Crystal & Symmetry & Functional & Result \\
\hline
rubidium plutonium tin sulfide (RbPuSnS$_3$) & No. 11 & r²SCAN+rVV10 & nearest neighbours (Sn–S) 2.52 Å; nearest neighbours (Pu–S) 2.75 Å; nearest neighbours (Rb–S) 3.34 Å \\
TiCo$_5$Al$_4$ intermetallic & No. 123 & DFT (r2SCAN) & nearest neighbours (Co–Al) 2.46 Å; nearest neighbours (Ti–Co) 2.51 Å \\
O1 S1 Y2 & No. 129 & DFT (r2SCAN) & nearest neighbours (Y–O) 2.23 Å; nearest neighbours (Y–S) 2.71 Å \\
CaMg$_6$Al intermetallic & No. 38 & DFT (r2SCAN) & nearest neighbours (Mg–Mg) 3.09 Å; nearest neighbours (Mg–Al) 3.13 Å; nearest neighbours (Ca–Al) 3.18 Å \\